Calculated properties

compound & space group & functional & result \\
\hline
sulvanite-type Cu3TaSe4 & P-43m & DFT-r2SCAN & unit cell volume 181.8 Å³; number of formula units Z 1; volume per atom 22.72 Å³ \\
Ag3SnF7 & Cm & DFT-r2SCAN & unit cell volume (Z = 2) 314.2 Å³; volume per atom 14.28 Å³ \\
Ni7Ga16SeS32 & C2/m & r2SCAN+rVV10 & unit cell volume 2205 Å³; number of formula units Z 2 \\
Y2SbTe & R3m & PET-MAD-S 1.6 (machine-learned potential) & unit cell volume (hexagonal axes) 361.6 Å³; number of atoms in the cell 12 \\
CrHf4NbN6 & P-3m1 & DFT-PBEsol & unit cell volume (Z = 1) 128.2 Å³; volume per atom 10.68 Å³ \\
Pb3ZnNb2O9 & Cm & DFT-r2SCAN & unit cell volume 409.5 Å³; number of formula units Z 2 \\
TaTiWC3 & I4mm & DFT-r2SCAN & unit cell volume (12 atoms) 127.1 Å³ \\
MgTa3H6 & P-3m1 & DFT-r2SCAN & unit cell volume (10 atoms) 88.60 Å³ \\